DFT results

K2Ni3F12 (No. 115) was studied in r2SCAN+U, where its unit cell volume (17 atoms) equals 231.5 Å³.
perovskite KCoF3 was studied in PET-OMat-S (machine-learned potential) (remark: not the ground state), where its unit cell volume (5 atoms) equals 70.01 Å³.